Simulation summary

Crystal & Symmetry & System & Method & Remark & Result \\
\hline
fluorite CaF$_{2}$(110)/rhombohedral PrAlO$_{3}$(10$\bar{1}$4) & - & - & r2SCAN+rVV10 with HSE06 band edges & 4f levels left out & valence-band edge of CaF$_{2}$ above that of PrAlO$_{3}$ -2.78 eV; conduction-band edge of CaF$_{2}$ above that of PrAlO$_{3}$ 1.27 eV \\
tetragonal Pt$_{2}$ZnAl & I4/mmm & - & r2SCAN & - & principal EFG component V$_{zz}$ at the Zn site -2.10 ×10²¹ V/m²; electric field gradient asymmetry η at the zinc nucleus 0.00; absolute value of the nuclear quadrupole coupling constant of zinc 6.21 MHz; max. NQR freq. (Zn) 1.86 MHz; principal EFG component V$_{zz}$ at the Al site -0.95 ×10²¹ V/m²; electric field gradient asymmetry η at the aluminum nucleus 0.00 \\
orthorhombic Ba$_{2}$IrPdIn$_{4}$ & Amm2 & - & r2SCAN & - & Ba 5d contribution to N(E$_{F}$) in states per eV per Ba atom 0.39; Ir 5d contribution to N(E$_{F}$) in states per eV per Ir atom 0.56; Pd 4d contribution to N(E$_{F}$) in states per eV per Pd atom 0.13; In 5s contribution to N(E$_{F}$) in states per eV per In atom 0.060; In 5p contribution to N(E$_{F}$) in states per eV per In atom 0.42 \\
triclinic C$_{10}$H$_{26}$O$_{6}$P$_{2}$Sn & P$\bar{1}$ & p-type transport & HSE06 + spin-orbit coupling & The holes are so heavy that they may hop rather than move in bands, which the calculation assumes & thermoelectric power (TEP) at 600 K with doping of 1e+18 per cubic centimetre 740 μV K⁻¹; thermoelectric power (TEP) at 600 K with doping of 1e+19 per cubic centimetre 542 μV K⁻¹; thermoelectric power (TEP) at 600 K with doping of 1e+20 per cubic centimetre 344 μV K⁻¹; thermoelectric power (TEP) at 600 K with doping of 1e+21 per cubic centimetre 145 μV K⁻¹ \\
monoclinic HfTiZr$_{2}$O$_{2}$ & Cm & - & r2SCAN & - & volume 15 A^3/atom \\
triclinic Ni$_{4}$RhPt$_{7}$ & P$\bar{1}$ & - & r2SCAN & - & net magnetization 0.50 T; DOS spin polarization at E$_{F}$ -53 % \\
cubic PoO$_{2}$ & Fm$\bar{3}$m & O$_\text{i}$ defect & HSE06 & further charges may be stable & ε(4+/2+) − E$_{v}$ 0.66 eV; E$_{c}$ − ε(4+/2+) 1.92 eV; ε(2+/0) − E$_{v}$ 0.69 eV; E$_{c}$ − ε(2+/0) 1.89 eV; ε(0/2-) − E$_{v}$ 0.72 eV; E$_{c}$ − ε(0/2-) 1.86 eV \\
rhombohedral Mg$_{2}$InTaO$_{6}$ & R3 & evaluated at temperature T = 300 K & r2SCAN & - & frequency at 50% cumulative lattice thermal conductivity 65 cm⁻¹; frequency at 90% cumulative lattice thermal conductivity 125 cm⁻¹ \\